First-principles data

PBEsol+DMFT gives V₃MgN (Pm-3m) (constrained to the MgTi₃N lattice) an electronic heat capacity coefficient γ of 62.30 mJ/(mol K²).

DFT (r2SCAN) gives Bi₂PbO₆ (P4₂/mnm) an energy above hull of 61 meV/atom, a cohesive energy of 3.71 eV/atom, a states at Fermi level of 0.30 per eV per atom, an unenhanced Sommerfeld coefficient of 6.30 mJ/(mol K²), a density of 8.92 g/cm³ and a formation energy with spin-orbit coupling of -0.857 eV/atom.